Computed values

r2SCAN predicts that CuRh2Ba (R3m, No. 160) has a main component Vzz of the EFG tensor at Ba of -15.9 ×10²¹ V/m², a (Vxx − Vyy)/Vzz at the Ba site of 0.00, an absolute value of eQV_zz/h at the barium nucleus of 90.5 MHz, a highest nuclear quadrupole resonance frequency of barium of 45.2 MHz, a main component Vzz of the EFG tensor at Cu of 5.07 ×10²¹ V/m² and a (Vxx − Vyy)/Vzz at the Cu site of 0.00.
r2SCAN+rVV10 gives IrAg2LiF8 (P2/m, No. 10) a main component Vzz of the EFG tensor at Li of -0.34 ×10²¹ V/m², a (Vxx − Vyy)/Vzz at the Li site of 0.13, an absolute value of eQV_zz/h at the lithium nucleus of 0.328 MHz, a highest nuclear quadrupole resonance frequency of lithium of 0.165 MHz and a (Vxx − Vyy)/Vzz at the Ag site of 0.90.
r2SCAN predicts that Li2Ba2Pb7P12O40 (P-1, No. 2) has a main component Vzz of the EFG tensor at Li of 0.129 ×10²¹ V/m², a (Vxx − Vyy)/Vzz at the Li site of 0.49, an absolute value of eQV_zz/h at the lithium nucleus of 0.125 MHz, a highest nuclear quadrupole resonance frequency of lithium of 0.065 MHz, a main component Vzz of the EFG tensor at Ba of 8.04 ×10²¹ V/m² and a (Vxx − Vyy)/Vzz at the Ba site of 0.40.
r2SCAN predicts that Zn3MoZr4 (P4/mmm, No. 123) has a main component Vzz of the EFG tensor at Mo of 8.43 ×10²¹ V/m², a (Vxx − Vyy)/Vzz at the Mo site of 0.00, an absolute value of eQV_zz/h at the molybdenum nucleus of 4.48 MHz and a highest nuclear quadrupole resonance frequency of molybdenum of 1.34 MHz.
r2SCAN predicts that ZrAl2Y2Ba5O13 (P63/mmc, No. 194) has a main component Vzz of the EFG tensor at Y of -3.91 ×10²¹ V/m², a (Vxx − Vyy)/Vzz at the Y site of 0.00, a main component Vzz of the EFG tensor at Al of -0.056 ×10²¹ V/m², a (Vxx − Vyy)/Vzz at the Al site of 0.00, an absolute value of eQV_zz/h at the aluminum nucleus of 0.198 MHz and a highest nuclear quadrupole resonance frequency of aluminum of 0.059 MHz.
r2SCAN gives Ru2NbSc (P4/mmm, No. 123) a main component Vzz of the EFG tensor at Sc of 0.73 ×10²¹ V/m², a (Vxx − Vyy)/Vzz at the Sc site of 0.00, an absolute value of eQV_zz/h at the scandium nucleus of 3.91 MHz, a highest nuclear quadrupole resonance frequency of scandium of 0.837 MHz, a main component Vzz of the EFG tensor at Nb of -1.79 ×10²¹ V/m² and a (Vxx − Vyy)/Vzz at the Nb site of 0.00.
r2SCAN+rVV10 gives CuTe2Se2 (C2/c) a main component Vzz of the EFG tensor at Cu of 0.37 ×10²¹ V/m², a (Vxx − Vyy)/Vzz at the Cu site of 0.37, an absolute value of eQV_zz/h at the copper nucleus of 1.96 MHz, a highest nuclear quadrupole resonance frequency of copper of 1.00 MHz, a main component Vzz of the EFG tensor at Te of -69.4 ×10²¹ V/m² and a (Vxx − Vyy)/Vzz at the Te site of 0.37.
r2SCAN predicts that CuPd3Ba2Sb4 (P-4m2, No. 115) has a main component Vzz of the EFG tensor at Ba of 2.36 ×10²¹ V/m², a (Vxx − Vyy)/Vzz at the Ba site of 0.87, an absolute value of eQV_zz/h at the barium nucleus of 13.5 MHz, a highest nuclear quadrupole resonance frequency of barium of 7.53 MHz and a main component Vzz of the EFG tensor at Cu of -0.04 ×10²¹ V/m².
r2SCAN+U predicts that Mo10MgAg6O33 (P1, No. 1) has a main component Vzz of the EFG tensor at Mg of -2.77 ×10²¹ V/m², a (Vxx − Vyy)/Vzz at the Mg site of 0.72, an absolute value of eQV_zz/h at the magnesium nucleus of 13.3 MHz and a highest nuclear quadrupole resonance frequency of magnesium of 3.69 MHz.
r2SCAN gives Y3RuGe2 (Pnma) a main component Vzz of the EFG tensor at Ru of 14.4 ×10²¹ V/m², a (Vxx − Vyy)/Vzz at the Ru site of 0.38, an absolute value of eQV_zz/h at the ruthenium nucleus of 160 MHz and a highest nuclear quadrupole resonance frequency of ruthenium of 46.6 MHz.
r2SCAN+rVV10 predicts that NbMoS4 (P-6m2) has a main component Vzz of the EFG tensor at Nb of -7.86 ×10²¹ V/m², a (Vxx − Vyy)/Vzz at the Nb site of 0.06, an absolute value of eQV_zz/h at the niobium nucleus of 60.8 MHz, a highest nuclear quadrupole resonance frequency of niobium of 10.1 MHz, a main component Vzz of the EFG tensor at Mo of -8.36 ×10²¹ V/m² and a (Vxx − Vyy)/Vzz at the Mo site of 0.00.
r2SCAN gives In12MgSr2 (P4/nbm, No. 125) a main component Vzz of the EFG tensor at Sr of -1.13 ×10²¹ V/m², a (Vxx − Vyy)/Vzz at the Sr site of 1, an absolute value of eQV_zz/h at the strontium nucleus of 8.34 MHz, a highest nuclear quadrupole resonance frequency of strontium of 1.27 MHz, a main component Vzz of the EFG tensor at Mg of -0.32 ×10²¹ V/m² and a (Vxx − Vyy)/Vzz at the Mg site of 0.00.
r2SCAN gives Zn4KSbO7 (P63mc, No. 186) a main component Vzz of the EFG tensor at K of 0.00 ×10²¹ V/m², a main component Vzz of the EFG tensor at Sb of 0.66 ×10²¹ V/m², a (Vxx − Vyy)/Vzz at the Sb site of 0.00, an absolute value of eQV_zz/h at the antimony nucleus of 8.67 MHz and a highest nuclear quadrupole resonance frequency of antimony of 2.60 MHz.
r2SCAN predicts that V3Ti2Si4 (P21/c, No. 14) has a main component Vzz of the EFG tensor at Ti of 1.18 ×10²¹ V/m², a (Vxx − Vyy)/Vzz at the Ti site of 0.48, an absolute value of eQV_zz/h at the titanium nucleus of 7.04 MHz and a highest nuclear quadrupole resonance frequency of titanium of 1.47 MHz.
r2SCAN predicts that AgMg3Ba2 (R-3m, No. 166) has a main component Vzz of the EFG tensor at Ba of -4.98 ×10²¹ V/m², a (Vxx − Vyy)/Vzz at the Ba site of 0.00, an absolute value of eQV_zz/h at the barium nucleus of 28.4 MHz, a highest nuclear quadrupole resonance frequency of barium of 14.2 MHz, a main component Vzz of the EFG tensor at Mg of 0.48 ×10²¹ V/m² and a (Vxx − Vyy)/Vzz at the Mg site of 0.61.
r2SCAN+rVV10 gives TlKTe (Pnma, No. 62) a main component Vzz of the EFG tensor at K of -0.60 ×10²¹ V/m², a (Vxx − Vyy)/Vzz at the K site of 0.93, an absolute value of eQV_zz/h at the potassium nucleus of 0.877 MHz, a highest nuclear quadrupole resonance frequency of potassium of 0.497 MHz, a main component Vzz of the EFG tensor at Tl of 12.1 ×10²¹ V/m² and a (Vxx − Vyy)/Vzz at the Tl site of 0.68.
r2SCAN gives Sn2CuAgS4 (Fmm2, No. 42) a main component Vzz of the EFG tensor at Ag of -5.67 ×10²¹ V/m², a (Vxx − Vyy)/Vzz at the Ag site of 0.30, a main component Vzz of the EFG tensor at Cu of 2.07 ×10²¹ V/m², a (Vxx − Vyy)/Vzz at the Cu site of 0.76, an absolute value of eQV_zz/h at the copper nucleus of 11.0 MHz and a highest nuclear quadrupole resonance frequency of copper of 6.01 MHz.
r2SCAN gives Cs2Pb2C3O9 (I213, No. 199) a main component Vzz of the EFG tensor at C of 2.88 ×10²¹ V/m² and a (Vxx − Vyy)/Vzz at the C site of 0.14.
r2SCAN+rVV10 predicts that CrVSe4 (P-6m2) has a main component Vzz of the EFG tensor at Cr of -4.37 ×10²¹ V/m², a (Vxx − Vyy)/Vzz at the Cr site of 0.72, an absolute value of eQV_zz/h at the chromium nucleus of 15.9 MHz, a highest nuclear quadrupole resonance frequency of chromium of 8.59 MHz, a main component Vzz of the EFG tensor at V of -5.45 ×10²¹ V/m² and a (Vxx − Vyy)/Vzz at the V site of 0.03.
r2SCAN predicts that Ga4Sb2O9 (Pbam, No. 55) has a main component Vzz of the EFG tensor at Sb of -35.7 ×10²¹ V/m², a (Vxx − Vyy)/Vzz at the Sb site of 0.09, an absolute value of eQV_zz/h at the antimony nucleus of 469 MHz and a highest nuclear quadrupole resonance frequency of antimony of 141 MHz.
r2SCAN+U predicts that WBaTl2F8 (P-1, No. 2) has a main component Vzz of the EFG tensor at W of 23.9 ×10²¹ V/m² and a (Vxx − Vyy)/Vzz at the W site of 0.38.
r2SCAN gives Sn2Ba3 (P43212, No. 96) a main component Vzz of the EFG tensor at Sn of 15.2 ×10²¹ V/m² and a (Vxx − Vyy)/Vzz at the Sn site of 0.24.
r2SCAN gives RuVSrAs2 (I-4m2, No. 119) a main component Vzz of the EFG tensor at Sr of -3.78 ×10²¹ V/m², a (Vxx − Vyy)/Vzz at the Sr site of 0.09, an absolute value of eQV_zz/h at the strontium nucleus of 27.9 MHz, a highest nuclear quadrupole resonance frequency of strontium of 4.64 MHz, a main component Vzz of the EFG tensor at V of 3.19 ×10²¹ V/m² and a (Vxx − Vyy)/Vzz at the V site of 0.89.
r2SCAN+U predicts that MnSrF4 (Cmc21, No. 36) has a main component Vzz of the EFG tensor at Sr of 8.21 ×10²¹ V/m², a (Vxx − Vyy)/Vzz at the Sr site of 0.15, an absolute value of eQV_zz/h at the strontium nucleus of 60.5 MHz, a highest nuclear quadrupole resonance frequency of strontium of 10.1 MHz, a main component Vzz of the EFG tensor at Mn of 2.21 ×10²¹ V/m² and a (Vxx − Vyy)/Vzz at the Mn site of 0.14.